First-principles data

ordered Hg0.2Zn0.8Se0.8Te0.2 (Imm2, no. 44) was studied in DFT-HSE06 (remark: without LO-TO splitting), where its highest-frequency Γ mode without LO–TO splitting equals 224 1/cm. spinel MgLu2Se4 was studied in r2SCAN+rVV10, where its principal EFG component Vzz at the Lu site equals 1.60 ×10²¹ V/m², its asymmetry parameter of the electric field gradient at Lu equals 0.00, its Lu quadrupolar coupling magnitude equals 135 MHz, its highest zero-field quadrupole resonance frequency of the Lu nuclei equals 28.9 MHz, its principal EFG component Vzz at the Mg site equals 0.00 ×10²¹ V/m² and its principal EFG component Vzz at the Se site equals 5.81 ×10²¹ V/m². Within DFT-r2SCAN, ordered Tl2S0.5Se0.5 (C2/m, no. 12) (biaxially strained by -2.4% in the (010) plane) is found to have a N(E) within ~0.2 eV of EF of 0.064 states/eV per atom. ordered In0.6Ga0.2Al0.2P (Imm2, no. 44) was studied in DFT-PBEsol, where its lowest q = 0 optical phonon frequency ν_opt (minus sign if imaginary) equals 55.89 1/cm. Within DFT-r2SCAN, Ni (I4/mmm, no. 139) (remark: elastically unstable) is found to have a second-order elastic constant C11 of 185 GPa, a second-order elastic constant C12 of 274 GPa, a second-order elastic constant C13 of 163 GPa, a second-order elastic constant C33 of 369 GPa, a second-order elastic constant C44 of 149 GPa and a second-order elastic constant C66 of 192 GPa. Within r2SCAN+U, VSbO4 (I41md) is found to have a ρ of 5.94 g/cm^3 and a formation energy ΔEcp relative to the most competing phases of -18 meV atom⁻¹. As measured, VSbO4 (P42/mnm) has a density of 5980 kg/m³. Within r2SCAN+rVV10, C10H8ClN3O2Zn (P-1) is found to have a modulus of rigidity of 6.4 GPa, an E-modulus of 17.0 GPa, a Poisson's ratio of 0.32, a ρ of 1.95 g/cm^3, a bulk modulus −V(∂P/∂V) of 14.5 GPa and a universal elastic anisotropy index of 3.6. D019 Mn3Ga (P63/mmc) was studied in DFT-PBEsol (remark: not the ground state), where its N(E) within ~0.4 eV of EF equals 1.365 states/eV per atom, its near-EF spin polarization equals 47.72 % and its maximum spin magnetic moment on a single atom equals 1.034 μ_B. In the lab, it shows an ordered moment of 2.4 μB (D0_19, for Mn).